DFT results

| Compound | Symmetry | System | Theory | Remark | Result |
|---|---|---|---|---|---|
| Li3CuMgBeAl4Se2S8 | P1 | neutral Al vacancy | r2SCAN | unsure | change of the net moment by a vacancy 0.00 μB |
| orthorhombic Hf3SnB | Cmcm | - | r2SCAN | metallic, and in good metals electrons carry most of the heat | bulk over shear modulus 1.54; longitudinal sound speed 4.59 km/s; transverse sound speed 2.71 km/s; mean sound speed 3.00 km/s; Debye temperature 335 K; minimum lattice thermal conductivity 0.78 W/(m K) |
| monoclinic Y2NiSiO6 | P2_1/c | - | r2SCAN+U | - | largest atomic moment 1.64 μB; magnetisation 0.00 T; lead of parallel spins over the best other order -7 meV per magnetic atom |
| CaFeO(AsO4) | P212121 | - | r2SCAN+U | - | bulk modulus 79 GPa |